Compound  Space group  Functional  Result
CuGa2SeS3  P1  r2SCAN  elastic stiffness C11 49.9 GPa; elastic stiffness C12 25.1 GPa; elastic stiffness C13 43.7 GPa; elastic stiffness C22 51.9 GPa; elastic stiffness C23 42.0 GPa; elastic stiffness C33 66.4 GPa
BaInPd₂  P6₃/mmc  r2SCAN  elastic stiffness C11 106 GPa; elastic stiffness C12 55.3 GPa; elastic stiffness C13 25.3 GPa; elastic stiffness C33 67.9 GPa; elastic stiffness C44 12.4 GPa
AuCoO₂  R3̄m  r²SCAN+U  elastic stiffness C11 336 GPa; elastic stiffness C12 118 GPa; elastic stiffness C13 139 GPa; elastic stiffness C33 486 GPa; elastic stiffness C44 39.1 GPa; elastic stiffness C14 -2.3 GPa
C₄MnN₆  P4₂/mnm  r2SCAN  elastic stiffness C11 19.8 GPa; elastic stiffness C12 19.3 GPa; elastic stiffness C13 36.0 GPa; elastic stiffness C33 158 GPa; elastic stiffness C44 5.9 GPa; elastic stiffness C66 16.3 GPa
CsTmZnTe3  Cmcm  r²SCAN+rVV10  elastic stiffness C44 8.9 GPa; elastic stiffness C55 18.9 GPa; elastic stiffness C66 15.6 GPa
PrNi2Si2  I4/mmm  r2SCAN  elastic stiffness C11 246 GPa; elastic stiffness C12 69.3 GPa; elastic stiffness C13 93.4 GPa; elastic stiffness C33 190 GPa; elastic stiffness C44 88.7 GPa; elastic stiffness C66 58.5 GPa
Zn(NH₃)CO₃  Pna2₁  r²SCAN+rVV10  elastic stiffness C11 39.3 GPa; elastic stiffness C12 18.4 GPa; elastic stiffness C13 14.5 GPa; elastic stiffness C22 60.9 GPa; elastic stiffness C23 28.7 GPa; elastic stiffness C33 27.3 GPa
CaMnP₂V  I4̄m2  r2SCAN  elastic stiffness C11 129 GPa; elastic stiffness C12 45.7 GPa; elastic stiffness C13 35.2 GPa; elastic stiffness C33 69.1 GPa; elastic stiffness C44 17.8 GPa; elastic stiffness C66 56.9 GPa
O₉P₂SiV  P4/ncc  r²SCAN+U  elastic stiffness C11 118 GPa; elastic stiffness C12 5.0 GPa; elastic stiffness C13 2.7 GPa; elastic stiffness C33 73.4 GPa; elastic stiffness C44 37.6 GPa; elastic stiffness C66 74.8 GPa
N₂Se₂Sr₅  C2/m  r²SCAN+rVV10  elastic stiffness C11 80.4 GPa; elastic stiffness C12 40.4 GPa; elastic stiffness C13 29.5 GPa; elastic stiffness C22 87.6 GPa; elastic stiffness C23 48.4 GPa; elastic stiffness C33 61.2 GPa
Ni₆Pt₅  P1  r2SCAN  elastic stiffness C44 102 GPa; elastic stiffness C55 89.4 GPa; elastic stiffness C66 84.3 GPa; elastic stiffness C14 -17.9 GPa; elastic stiffness C15 -21.7 GPa; elastic stiffness C16 -17.7 GPa
Al₅Pt₃Sc₂  Cmc2₁  r2SCAN  elastic stiffness C11 239 GPa; elastic stiffness C12 90.0 GPa; elastic stiffness C13 101 GPa; elastic stiffness C22 220 GPa; elastic stiffness C23 102 GPa; elastic stiffness C33 162 GPa
Ge₅La₈S  I4̄  r2SCAN  elastic stiffness C11 97.6 GPa; elastic stiffness C12 40.1 GPa; elastic stiffness C13 30.0 GPa; elastic stiffness C33 87.5 GPa; elastic stiffness C44 23.7 GPa; elastic stiffness C66 22.7 GPa
AlCa₂MoO₅  Cc  r²SCAN+U  elastic stiffness C44 77.8 GPa; elastic stiffness C55 61.9 GPa; elastic stiffness C66 49.1 GPa; elastic stiffness C15 5.0 GPa; elastic stiffness C25 -39.8 GPa; elastic stiffness C35 -12.4 GPa
IrNi₃Te₈  C2/m  r²SCAN+rVV10  elastic stiffness C46 7.4 GPa
TiPt7Si2  I4/mmm  r2SCAN  elastic stiffness C11 347 GPa; elastic stiffness C12 216 GPa; elastic stiffness C13 168 GPa; elastic stiffness C33 368 GPa; elastic stiffness C44 85.7 GPa; elastic stiffness C66 147 GPa
C3H10BaNO9P3  P-1  r²SCAN+rVV10  elastic stiffness C11 72.6 GPa; elastic stiffness C12 20.2 GPa; elastic stiffness C13 29.7 GPa; elastic stiffness C22 55.3 GPa; elastic stiffness C23 27.6 GPa; elastic stiffness C33 105 GPa
Y6As5  C2/m  r²SCAN+rVV10  elastic stiffness C46 16.0 GPa
FeHf₂Pd  P4/mmm  r2SCAN  elastic stiffness C11 239 GPa; elastic stiffness C12 102 GPa; elastic stiffness C13 115 GPa; elastic stiffness C33 239 GPa; elastic stiffness C44 51.4 GPa; elastic stiffness C66 45.8 GPa
Sb₂Sr₃  P3̄m1  r²SCAN+rVV10  elastic stiffness C11 59.0 GPa; elastic stiffness C12 26.6 GPa; elastic stiffness C13 24.8 GPa; elastic stiffness C33 33.0 GPa; elastic stiffness C44 22.9 GPa; elastic stiffness C14 -5.0 GPa
N₂Sr₆Te₃  I4/mmm  r²SCAN+rVV10  elastic stiffness C11 69.9 GPa; elastic stiffness C12 37.2 GPa; elastic stiffness C13 19.8 GPa; elastic stiffness C33 77.9 GPa; elastic stiffness C44 17.1 GPa; elastic stiffness C66 36.0 GPa
CrNi₂O₂₄P₆Ti₃  R3  r²SCAN+U  elastic stiffness C11 256 GPa; elastic stiffness C12 117 GPa; elastic stiffness C13 92.9 GPa; elastic stiffness C33 206 GPa; elastic stiffness C44 60.6 GPa; elastic stiffness C14 -3.5 GPa
Ba2CaP2  P21/c  r²SCAN+rVV10  elastic stiffness C46 1.3 GPa
La2CuTe  Cmcm  r²SCAN+rVV10  elastic stiffness C44 21.4 GPa; elastic stiffness C55 46.0 GPa; elastic stiffness C66 13.8 GPa
Bi₄F₂OSr₈  I4/mmm  r²SCAN+rVV10  elastic stiffness C11 83.8 GPa; elastic stiffness C12 26.4 GPa; elastic stiffness C13 19.6 GPa; elastic stiffness C33 91.2 GPa; elastic stiffness C44 21.8 GPa; elastic stiffness C66 37.4 GPa
Fe2Pt3Zn  P4/mmm  r2SCAN  elastic stiffness C11 362 GPa; elastic stiffness C12 105 GPa; elastic stiffness C13 168 GPa; elastic stiffness C33 289 GPa; elastic stiffness C44 98.5 GPa; elastic stiffness C66 56.3 GPa
C12H22ClNO4  P21  r²SCAN+rVV10  elastic stiffness C11 26.2 GPa; elastic stiffness C12 13.3 GPa; elastic stiffness C13 10.8 GPa; elastic stiffness C22 20.2 GPa; elastic stiffness C23 11.0 GPa; elastic stiffness C33 19.7 GPa
Cu₂HgSSe₃Si  Cm  r2SCAN  elastic stiffness C44 34.9 GPa; elastic stiffness C55 35.8 GPa; elastic stiffness C66 17.3 GPa; elastic stiffness C15 -0.3 GPa; elastic stiffness C25 -0.7 GPa; elastic stiffness C35 -1.7 GPa
OSe₂Y₂  Pnma  r2SCAN  elastic stiffness C11 111 GPa; elastic stiffness C12 37.5 GPa; elastic stiffness C13 46.7 GPa; elastic stiffness C22 151 GPa; elastic stiffness C23 45.4 GPa; elastic stiffness C33 149 GPa
MgMnO₅P  Cc  r²SCAN+U  elastic stiffness C11 162 GPa; elastic stiffness C12 100 GPa; elastic stiffness C13 67.3 GPa; elastic stiffness C22 183 GPa; elastic stiffness C23 99.0 GPa; elastic stiffness C33 198 GPa
Nb₄Ta₄V  I4/mmm  r2SCAN  elastic stiffness C11 257 GPa; elastic stiffness C12 144 GPa; elastic stiffness C13 141 GPa; elastic stiffness C33 242 GPa; elastic stiffness C44 49.6 GPa; elastic stiffness C66 42.7 GPa
BiInS  C2/m  r²SCAN+rVV10  elastic stiffness C11 28.0 GPa; elastic stiffness C12 12.9 GPa; elastic stiffness C13 14.8 GPa; elastic stiffness C22 69.2 GPa; elastic stiffness C23 13.2 GPa; elastic stiffness C33 19.6 GPa